Q: What does PET-OMAD-S (machine-learned potential) give for MgTiGa₂ (P4/mmm)?
A: The volume of the unit cell is 63.57 Å³ and the number of formula units Z is 1.

Q: What does r2SCAN+rVV10 give for KNdCl₄ (P4/mmm)?
A: The conventional cell volume is 166.5 Å³ and the number of atoms in the cell is 6.

Task: estimate the WC result for V₂MnRu₃ (P4/mmm) (remark: not the ground state).
Answer: unit-cell volume (Z = 1) 79.58 Å³

Task: estimate the DFT-PBE result for ThBeSi (P63/mmc).
Answer: unit cell volume 113.8 Å³ and number of formula units Z 2